First-principles data

With r²SCAN+rVV10, we obtain for a disordered solid solution of CdTeS (S fraction 0.114) [F-43m, no. 216] a mixing energy per atom (ΔE$_{mix}$) of 10.1 meV per atom, a mixing enthalpy interaction parameter of 0.200 eV per shared site, a D$_{calc}$ of 5.71 g cm⁻³ and a relative volume of mixing ΔV$_{mix}$/V$_{Vegard}$ of -0.3 %.
Calculations on trigonal Li$_{4}$V$_{2}$F$_{9}$ [P-3c1, no. 165] with r²SCAN+U yield a minimum V–F interatomic distance of 1.96 angstrom and a minimum Li–F interatomic distance of 1.97 angstrom.